Calculated properties

Mn2Pt9Cu (P4/mmm) by DFT-r2SCAN => magnitude of the Cu quadrupole coupling constant 2.20 MHz, position of the highest-frequency peak in the copper NQR spectrum 1.10 MHz
tetragonal CuRhNiTa (#119) by DFT-r2SCAN => magnitude of the Ni quadrupole coupling constant 3.32 MHz, position of the highest-frequency peak in the nickel NQR spectrum 1.66 MHz, electric field gradient V_zz at Rh 0.63 ×10²¹ V/m², electric field gradient asymmetry η at the rhodium nucleus 0.00, electric field gradient V_zz at Cu -3.35 ×10²¹ V/m², electric field gradient asymmetry η at the copper nucleus 0.00
hexagonal NbMgB4 (#191) by DFT-r2SCAN => magnitude of the Nb quadrupole coupling constant 27.9 MHz, position of the highest-frequency peak in the niobium NQR spectrum 4.66 MHz, electric field gradient V_zz at B 0.72 ×10²¹ V/m², electric field gradient asymmetry η at the boron nucleus 0.00, magnitude of the B quadrupole coupling constant 0.707 MHz, position of the highest-frequency peak in the boron NQR spectrum 0.353 MHz
Pt8ZnAl2 (C2/m) by DFT-r2SCAN => magnitude of the Al quadrupole coupling constant 5.44 MHz, position of the highest-frequency peak in the aluminum NQR spectrum 1.62 MHz
triclinic RbHgHF6 (#2) by DFT-r2SCAN => magnitude of the H quadrupole coupling constant 0.048 MHz
tetragonal PdIrTa2 (#123) by DFT-r2SCAN => magnitude of the Pd quadrupole coupling constant 65.2 MHz, position of the highest-frequency peak in the palladium NQR spectrum 19.6 MHz
Sr6Bi2AsSe (P21/c) by r2SCAN+rVV10 => magnitude of the As quadrupole coupling constant 39.2 MHz, position of the highest-frequency peak in the arsenic NQR spectrum 22.0 MHz, electric field gradient V_zz at Se -4.55 ×10²¹ V/m², electric field gradient asymmetry η at the selenium nucleus 0.83
monoclinic CoZnP2O7 (#5) by r2SCAN+U => magnitude of the Co quadrupole coupling constant 113 MHz, position of the highest-frequency peak in the cobalt NQR spectrum 23.1 MHz, electric field gradient V_zz at P 6.58 ×10²¹ V/m², electric field gradient asymmetry η at the phosphorus nucleus 0.05
MgNi2Ge2 (I4/mmm) by DFT-r2SCAN => magnitude of the Ni quadrupole coupling constant 1.70 MHz, position of the highest-frequency peak in the nickel NQR spectrum 0.848 MHz, electric field gradient V_zz at Ge 1.37 ×10²¹ V/m², electric field gradient asymmetry η at the germanium nucleus 0.00, magnitude of the Ge quadrupole coupling constant 6.50 MHz, position of the highest-frequency peak in the germanium NQR spectrum 1.08 MHz
RbLi2P (Pmmn) by DFT-r2SCAN => magnitude of the Li quadrupole coupling constant 0.326 MHz, position of the highest-frequency peak in the lithium NQR spectrum 0.163 MHz, electric field gradient V_zz at P 2.86 ×10²¹ V/m², electric field gradient asymmetry η at the phosphorus nucleus 0.46
orthorhombic GaGd4SbS9 (#41) by DFT-r2SCAN => magnitude of the Sb quadrupole coupling constant 336 MHz, position of the highest-frequency peak in the antimony NQR spectrum 93.9 MHz
orthorhombic Rh3Ru2FeTi2B2 (#55) by DFT-r2SCAN => magnitude of the B quadrupole coupling constant 0.362 MHz, position of the highest-frequency peak in the boron NQR spectrum 0.186 MHz
trigonal Zn2Cu2Ca3As4 (#164) by DFT-r2SCAN => magnitude of the Zn quadrupole coupling constant 2.73 MHz, position of the highest-frequency peak in the zinc NQR spectrum 0.818 MHz
tetragonal ZnMgCa2N (#123) by DFT-r2SCAN => magnitude of the Mg quadrupole coupling constant 23.7 MHz, position of the highest-frequency peak in the magnesium NQR spectrum 7.10 MHz, electric field gradient V_zz at N 3.17 ×10²¹ V/m², magnitude of the N quadrupole coupling constant 1.57 MHz, position of the highest-frequency peak in the nitrogen NQR spectrum 1.21 MHz
monoclinic In2Cu (#15) by DFT-r2SCAN => magnitude of the In quadrupole coupling constant 96.3 MHz, position of the highest-frequency peak in the indium NQR spectrum 16.0 MHz
triclinic K2NaO8 (#2) by DFT-r2SCAN => magnitude of the Na quadrupole coupling constant 1.45 MHz, position of the highest-frequency peak in the sodium NQR spectrum 0.783 MHz
monoclinic C20H14N2O2 (#14) by r2SCAN+rVV10 => magnitude of the N quadrupole coupling constant 4.42 MHz, position of the highest-frequency peak in the nitrogen NQR spectrum 3.50 MHz
tetragonal Sn4ZnCu3Sr2 (#115) by DFT-r2SCAN => magnitude of the Zn quadrupole coupling constant 5.54 MHz, position of the highest-frequency peak in the zinc NQR spectrum 1.66 MHz
orthorhombic AlAuZr (#62) by DFT-r2SCAN => magnitude of the Al quadrupole coupling constant 6.67 MHz, position of the highest-frequency peak in the aluminum NQR spectrum 2.00 MHz
Hf3CoCu2Al3 (P-62m) by DFT-r2SCAN => magnitude of the Co quadrupole coupling constant 29.3 MHz, position of the highest-frequency peak in the cobalt NQR spectrum 6.28 MHz, electric field gradient V_zz at Cu -4.18 ×10²¹ V/m², electric field gradient asymmetry η at the copper nucleus 0.00, magnitude of the Cu quadrupole coupling constant 22.2 MHz, position of the highest-frequency peak in the copper NQR spectrum 11.1 MHz
NH4CoPO4·H2O (Pnma) by r2SCAN+U+rVV10 => magnitude of the Co quadrupole coupling constant 103 MHz, position of the highest-frequency peak in the cobalt NQR spectrum 21.7 MHz, electric field gradient V_zz at P -1.71 ×10²¹ V/m², electric field gradient asymmetry η at the phosphorus nucleus 0.83
orthorhombic UCuRbSe3 (#63) by r2SCAN+rVV10 => magnitude of the Cu quadrupole coupling constant 2.56 MHz, position of the highest-frequency peak in the copper NQR spectrum 1.40 MHz
triclinic CrGaMn2O6 (#1) by r2SCAN+U => magnitude of the Cr quadrupole coupling constant 3.77 MHz, position of the highest-frequency peak in the chromium NQR spectrum 2.16 MHz
monoclinic MoVAs4 (#8) by DFT-r2SCAN => magnitude of the Mo quadrupole coupling constant 3.02 MHz, position of the highest-frequency peak in the molybdenum NQR spectrum 0.829 MHz
LiZnInCl6 (P-31c) by DFT-r2SCAN => magnitude of the Zn quadrupole coupling constant 0.238 MHz, position of the highest-frequency peak in the zinc NQR spectrum 0.071 MHz, electric field gradient V_zz at In 1.20 ×10²¹ V/m², electric field gradient asymmetry η at the indium nucleus 0.00, magnitude of the In quadrupole coupling constant 22.3 MHz, position of the highest-frequency peak in the indium NQR spectrum 3.72 MHz
hexagonal Ga3CrY3Ge2 (#189) by DFT-r2SCAN => magnitude of the Ge quadrupole coupling constant 50.7 MHz, position of the highest-frequency peak in the germanium NQR spectrum 8.45 MHz
tetragonal PdNiNb6 (#139) by DFT-r2SCAN => magnitude of the Pd quadrupole coupling constant 64.1 MHz, position of the highest-frequency peak in the palladium NQR spectrum 19.2 MHz
trigonal AlCaLiH6 (#163) by DFT-r2SCAN => magnitude of the Ca quadrupole coupling constant 0.735 MHz, position of the highest-frequency peak in the calcium NQR spectrum 0.157 MHz, electric field gradient V_zz at Al 0.27 ×10²¹ V/m², electric field gradient asymmetry η at the aluminum nucleus 0.00, magnitude of the Al quadrupole coupling constant 0.967 MHz, position of the highest-frequency peak in the aluminum NQR spectrum 0.290 MHz
triclinic C12H19NOZn (#2) by r2SCAN+rVV10 => magnitude of the Zn quadrupole coupling constant 37.2 MHz, position of the highest-frequency peak in the zinc NQR spectrum 11.0 MHz, electric field gradient V_zz at O 15.7 ×10²¹ V/m², electric field gradient asymmetry η at the oxygen nucleus 0.44, magnitude of the O quadrupole coupling constant 9.74 MHz, position of the highest-frequency peak in the oxygen NQR spectrum 2.82 MHz
trigonal Bi2Cs3I3Cl6 (#164) by r2SCAN+rVV10 => magnitude of the I quadrupole coupling constant 603 MHz, position of the highest-frequency peak in the iodine NQR spectrum 180 MHz, electric field gradient V_zz at Cl 12.3 ×10²¹ V/m², electric field gradient asymmetry η at the chlorine nucleus 0.01, magnitude of the Cl quadrupole coupling constant 24.4 MHz, position of the highest-frequency peak in the chlorine NQR spectrum 12.2 MHz
tetragonal GaInBa (#129) by DFT-r2SCAN => magnitude of the In quadrupole coupling constant 182 MHz, position of the highest-frequency peak in the indium NQR spectrum 30.3 MHz, electric field gradient V_zz at Ga -0.66 ×10²¹ V/m², electric field gradient asymmetry η at the gallium nucleus 0.00, magnitude of the Ga quadrupole coupling constant 2.73 MHz, position of the highest-frequency peak in the gallium NQR spectrum 1.37 MHz
CuAu-ordered GaSb0.5As0.5 by r2SCAN+rVV10 => magnitude of the Sb quadrupole coupling constant 40.2 MHz, position of the highest-frequency peak in the antimony NQR spectrum 12.1 MHz, electric field gradient V_zz at As -2.28 ×10²¹ V/m², electric field gradient asymmetry η at the arsenic nucleus 0.00, magnitude of the As quadrupole coupling constant 17.1 MHz, position of the highest-frequency peak in the arsenic NQR spectrum 8.57 MHz